1. monoclinic GePN$_{3}$ (space group P2$_{1}$, monoclinic): r2SCAN with independent particles and HSE06's gap Abbe number V$_{d}$ 40.2, spread of the absorption onset energy E$_{onset}$ between polarisations 0.12 eV, independent-particle electronic dielectric constant 4.07, maximum theoretical power conversion efficiency (PCE) of a solar absorber layer 500 nm thick 0.0 %, α(589 nm) 0.00 per μm